Mg2NiAu (space group Fm-3m) was studied in vdW-DF-C09, where its cell volume equals 248.3 Å³ and its number of formula units Z equals 4.
Within r²SCAN, ScMgGe (space group P4/nmm) is found to have a cell volume (Z = 2) of 118.5 Å³.
TiV₂MoO₁₀ (space group Pmn2₁) was studied in r2SCAN+U, where its cell volume equals 439.9 Å³ and its number of atoms in the cell equals 28.
Within PET-OMat-S (machine-learned potential), MnPt3 (space group P63/mmc) is found to have a cell volume (Z = 2) of 121.6 Å³ and a volume per atom of 15.20 Å³.
zircon-type ScPO₄ was studied in r²SCAN, where its cell volume equals 251.5 Å³ and its number of atoms in the cell equals 24.
Rh₂CuAl₄ (space group R3̄m) was studied in r²SCAN, where its cell volume (hexagonal axes) equals 302.5 Å³ and its number of atoms in the cell equals 21.
PbSn2Se3 (space group Immm) was studied in PET-OMat-S (machine-learned potential), where its cell volume (12 atoms) equals 342.6 Å³.
Within r²SCAN, Sn₃Si₃Bi (space group P3) is found to have a cell volume (70 atoms) of 2057 Å³ and a volume per atom of 29.38 Å³.
Sr₂ZrTiO₆ (space group I4/m) was studied in MACE-MPA-0 (machine-learned potential), where its cell volume equals 266.3 Å³, its number of formula units Z equals 2 and its volume per atom equals 13.32 Å³.
CaCrSb (space group P4/nmm) was studied in r2SCAN+rVV10, where its cell volume (Z = 2) equals 146.8 Å³.
Sc₂Hg₃Sb₄ (space group P4̄3m) was studied in PET-MAD-S 1.6 (machine-learned potential), where its cell volume equals 291.2 Å³ and its number of atoms in the cell equals 9.
Within MACE-MPA-0 (machine-learned potential), Ru₇Ni (space group Pmmm) is found to have a cell volume (8 atoms) of 109.3 Å³.
Within r2SCAN+rVV10, CSe (space group P2₁3) is found to have a cell volume of 229.9 Å³ and a number of atoms in the cell of 8.
Cd₂CuO₂Cl₂ (space group I4/mmm) was studied in rev-vdW-DF2, where its cell volume (Z = 2) equals 213.9 Å³.
VMoO₅ (space group P4/n) was studied in rev-vdW-DF2, where its cell volume (14 atoms) equals 187.3 Å³.
CoCu (space group P3m1) was studied in EAM (force field), where its cell volume equals 46.04 Å³ and its number of atoms in the cell equals 4.
Mg₃Zn₂O₅ (space group Immm) was studied in GGA-PBEsol, where its cell volume (20 atoms) equals 190.1 Å³.
Cs2LiGaH5F (space group Cm) was studied in PET-MAD-S 1.6 (machine-learned potential), where its cell volume equals 349.9 Å³ and its number of atoms in the cell equals 20.
LuAuTe₂ (space group R3̄m) was studied in PET-MAD-S 1.6 (machine-learned potential), where its cell volume (hexagonal axes) equals 326.7 Å³, its number of atoms in the cell equals 12 and its volume per atom equals 27.22 Å³.
HgBr (space group I4/mmm) was studied in rev-vdW-DF2, where its cell volume (8 atoms) equals 244.6 Å³.
C₁₂H₁₀Cl₂CdN₂O₄ (space group P1̄) was studied in SevenNet-l3i5+D3(BJ) (machine-learned potential), where its cell volume (Z = 1) equals 319.0 Å³.
ScAu₂Al (space group P6₃/mmc) was studied in r²SCAN, where its cell volume (Z = 2) equals 146.3 Å³.
Within r²SCAN, Pd₅Au₂ (space group C2/c) is found to have a cell volume of 440.7 Å³ and a number of formula units Z of 4.
CdZn6O7 (space group Imm2) was studied in GGA-PBE, where its cell volume (28 atoms) equals 363.0 Å³.